First-principles data

crystal & symmetry & case & theory & result \\
\hline
Ba$_3$U$_2$O$_4$N$_3$ & Immm & - & r2SCAN meta-GGA & states at Fermi level with spin-orbit coupling 0.92 per eV per atom \\
Zn$_{0.857}$Mg$_{0.143}$V$_2$O$_6$ & C2/m & randomly substituted solid solution & r2SCAN meta-GGA & mixing energy 0.2 meV/atom; interaction parameter 0.013 eV per shared site; density 4.26 g/cm³; volume above Vegard's law 0.0 % \\
half-Heusler NbIrGe & F$\bar{4}$3m & electrons in the conduction band & HSE06 + SOC & highest power factor over relaxation time (with a coefficient of at least 100 microvolt per K, 600 K) 19 ×10¹⁰ W/(m K² s); highest power factor over relaxation time (with a coefficient of at least 100 microvolt per K, 900 K) 44 ×10¹⁰ W/(m K² s) \\
P4mm PbTiO3(100) on P4/nmm LaSF(001) & - & - & r2SCAN+rVV10 with HSE06 band edges & valence offset (film less substrate) 0.73 eV; conduction offset (film less substrate) 1.24 eV \\